Calculated properties

With DFT (r2SCAN), we obtain for ordered Ba₀.₅Ca₁.₅Ge (space group Pmc2₁) a mean phonon frequency (Ba) of 76 cm-1, a mean phonon frequency (Ca) of 149 cm-1 and a mean phonon frequency (Ge) of 115 cm-1.